First-principles data

When La2Ag2GeSi [P-6m2] is calculated with r2SCAN meta-GGA, the elastic constant (C11) is 155 GPa, the elastic constant (C12) is 59.3 GPa, the elastic constant (C13) is 45.6 GPa, the elastic constant (C33) is 106 GPa and the elastic constant (C44) is 41.4 GPa.

We ran r2SCAN meta-GGA on BaV10S16 [P-1] and found that its elastic constant (C24) is 3.0 GPa, its elastic constant (C25) is -1.6 GPa, its elastic constant (C26) is -8.0 GPa, its elastic constant (C34) is 9.6 GPa, its elastic constant (C35) is -1.1 GPa and its elastic constant (C36) is -1.7 GPa.

When LaAuZn2Si [Imm2] is calculated with r2SCAN meta-GGA, the elastic constant (C44) is 59.6 GPa, the elastic constant (C55) is 55.5 GPa and the elastic constant (C66) is 38.5 GPa.

We ran r2SCAN meta-GGA on Nb2P4O15 [P2_1] and found that its elastic constant (C11) is 149 GPa, its elastic constant (C12) is 26.5 GPa, its elastic constant (C13) is 17.8 GPa, its elastic constant (C22) is 54.6 GPa, its elastic constant (C23) is 26.2 GPa and its elastic constant (C33) is 47.7 GPa.